DFT results

| Compound | Symmetry | Theory | Result |
|---|---|---|---|
| BaO₃Zn₂ | Immm | r2SCAN | cell volume V 159.4 Å³; number of formula units Z 2 |
| Cl₃Fr₄I₃K₂ | P3̄m1 | HSE06 | cell volume V (12 atoms) 580.3 Å³ |
| Ag₃Sn | Pm3̄m | PBE | cell volume V (4 atoms) 77.70 Å³; volume per atom 19.42 Å³ |
| Co9Cu2Pd | Immm | r2SCAN | cell volume V (Z = 2) 273.5 Å³ |
| HgK₆Te₄ | P6₃mc | PBE | cell volume V (22 atoms) 919.8 Å³; volume per atom 41.81 Å³ |
| CsNa₂O₄P | I4̄2m | optB88-vdW | cell volume V (Z = 2) 251.0 Å³; volume per atom 15.69 Å³ |
| CrNbP | Pnma | SevenNet-l3i5 (machine-learned potential) | cell volume V (Z = 4) 164.7 Å³ |
| Pb₅Se₂Te₃ | I4/mmm | PBEsol | cell volume V 630.0 Å³; number of formula units Z 2; volume per atom 31.50 Å³ |
| LaAl2Si2 | P-3m1 | PBEsol | cell volume V (5 atoms) 106.3 Å³ |
| WZn7 | Fm-3m | PBEsol | cell volume V (32 atoms) 450.4 Å³ |
| Cu₂MnSe₄Sn | Amm2 | PBEsol | cell volume V 378.5 Å³; number of formula units Z 2 |
| Al₂CoPt | P4/mmm | MS1 | cell volume V 51.43 Å³; number of formula units Z 1; volume per atom 12.86 Å³ |
| Al3B2P3N2 | R3m | MACE-MPA-0 (machine-learned potential) | cell volume V (hexagonal axes, Z = 3) 387.8 Å³; volume per atom 12.93 Å³ |
| HgMgO₃Zn | P2/m | r2SCAN+D3(BJ)-ATM | cell volume V (12 atoms) 141.6 Å³; volume per atom 11.80 Å³ |
| NbO₄V | Cmcm | SevenNet-0 (machine-learned potential) | cell volume V (Z = 4) 332.6 Å³; volume per atom 13.86 Å³ |
| RhSiZr₄ | P4/mcc | r2SCAN | cell volume V (12 atoms) 235.7 Å³; volume per atom 19.64 Å³ |
| AuNi₃ | Fm3̄m | PBEsol | cell volume V (16 atoms) 194.2 Å³ |
| CLa₄N | P2/m | r2SCAN+rVV10 | cell volume V (6 atoms) 158.9 Å³ |
| BiLaPb₂ | P4/mmm | r2SCAN | cell volume V 123.4 Å³; number of atoms in the cell 4; volume per atom 30.85 Å³ |
| Au₄Bi₂Ca | R3̄m | PET-MAD-S 1.6 (machine-learned potential) | cell volume V (hexagonal axes, Z = 3) 515.3 Å³ |
| MoN | P6₃/mmc | PBEsol | cell volume V (Z = 4) 78.47 Å³ |
| Ge₂Hf₃ | P4/mbm | r2SCAN | cell volume V (10 atoms) 187.5 Å³ |
| CNbTi₂ | C2/m | r2SCAN | cell volume V 114.3 Å³; number of formula units Z 2 |
| LaPt₃ | Pm3̄m | PBEsol | cell volume V (4 atoms) 72.31 Å³ |